DFT results

Q: What does HSE give for ScPt2Cu [I4/mmm]?
A: The unit-cell volume (Z = 2) is 122.5 Å³ and the volume per atom is 15.31 Å³.

Task: estimate the rev-vdW-DF2 result for FeSe [P6_3/mmc].
Answer: unit-cell volume (4 atoms) 60.94 Å³

Q: What does r²SCAN give for NaMg3Tl3Pb [R-3m]?
A: The unit-cell volume (hexagonal axes) is 591.4 Å³ and the number of formula units Z is 3.

Q: What does r2SCAN+rVV10 give for Cu8Ga [I4/mmm]?
A: The unit-cell volume (18 atoms) is 209.0 Å³.

Q: What does GGA-PBEsol give for Mn2Co3Tl [Cmmm]?
A: The unit-cell volume is 150.7 Å³ and the number of atoms in the cell is 12.

Task: estimate the AM05 result for MgBi2SnO6 [R3].
Answer: unit-cell volume (hexagonal axes) 408.7 Å³ and number of formula units Z 3

Q: What does r2SCAN+rVV10 give for MgZrFe4 [F-43m]?
A: The unit-cell volume is 341.2 Å³ and the number of atoms in the cell is 24.

Task: estimate the r²SCAN result for Hf4GeSi [I422].
Answer: unit-cell volume 226.4 Å³ and number of formula units Z 2